Compound & Symmetry & Method & Result \\
\hline
Li5VB4 & R-3m & r2SCAN & cell volume V (hexagonal axes, 30 atoms) 388.2 Å³ \\
Al$_2$La$_4$O & I4/mmm, tetragonal & HISS & cell volume V (Z = 2) 406.2 Å³ \\